Computed values

formula	space group	system	theory	remark	result
GdAgGe	#189	-	r2SCAN meta-GGA	-	shear modulus 52.6 GPa; modulus of elasticity 131 GPa; Poisson ratio 0.25; mass per unit volume 8.86 g/cm3; incompressibility K 87.5 GPa; universal elastic anisotropy (A_U) 0.15
Zr5Ru	#12	-	r2SCAN meta-GGA	-	imaginary part of the dielectric constant due to interband transitions at 0.5 eV 81; imaginary part of the dielectric constant due to interband transitions at 0.75 eV 53; imaginary part of the dielectric constant due to interband transitions at 1 eV 39; imaginary part of the dielectric constant due to interband transitions at 1.25 eV 28; imaginary part of the dielectric constant due to interband transitions at 1.5 eV 27; imaginary part of the dielectric constant due to interband transitions at 2 eV 23
zinc-blende GaSb	F-43m	holes	HSE06 + SOC	-	Seebeck coefficient (1e+18 cm⁻³ doping, 300 K) 382 uV/K; Seebeck coefficient (1e+19 cm⁻³ doping, 300 K) 194 uV/K; Seebeck coefficient (1e+20 cm⁻³ doping, 300 K) 64 uV/K
La3Al	#59	-	r2SCAN meta-GGA	-	average QTAIM charge of La 0.51 e; average QTAIM charge of Al -1.52 e
NiSi2(111) (Fm-3m) on NdNbO4(22-1) (C2/c)	-	-	r2SCAN+rVV10	-	minimum interfacial distance 1.68 Å; interface dipole 1.15 eV
CsEu2I5	#14	-	r2SCAN+rVV10	-	C46 0.1 GPa
monoclinic HfO2	P21/c	Ba on Hf's site next to Mg on Hf's site	HSE06 hybrid DFT	the host may rearrange around Ba_Hf–Mg_Hf(-2)	metastable (-/2-) level relative to the valence band maximum 1.02 eV; metastable (-/2-) level's depth below the conduction band minimum 4.66 eV; metastable (2-/3-) level relative to the valence band maximum 2.65 eV; metastable (2-/3-) level's depth below the conduction band minimum 3.04 eV
Al3CrS6	R3	at 600 K	r2SCAN meta-GGA	-	cutoff frequency for 50% of the phonon heat transport 85 1/cm; cutoff frequency for 90% of the phonon heat transport 188 1/cm
SnGeTe2	Pnma	-	r2SCAN+rVV10	-	in-plane electron mass 0.57 m0; electron density-of-states effective mass 0.75 m0; conduction band effective density of states N_c at room temperature 1.6e+19 per cm³; energy separation to the next conduction band 0.33 eV; valence-band hole effective mass 0.59 m0; hole mass m_h along the layers 0.76 m0
BaMnO2	Pnma	-	r2SCAN+U shifted to the HSE06 gap	-	refractive index for 589 nm light polarised parallel to the a-axis 2.09; real part of the refractive index for E ∥ b at 589 nm 2.17; index of refraction for c-polarized light (589 nm) 2.15
CdZnSi2P4	#82	-	r2SCAN meta-GGA	signs depend on the cell's orientation	electronic contribution to the electro-optic coefficient r41 -2.89 pm/V; electronic contribution to the electro-optic coefficient r63 -2.88 pm/V; electronic contribution to the electro-optic coefficient r51 0.07 pm/V; electronic contribution to the electro-optic coefficient r13 0.07 pm/V
VCoAs	#62	-	r2SCAN meta-GGA	-	splitting between the top valence band and the next same-spin band 0.02 eV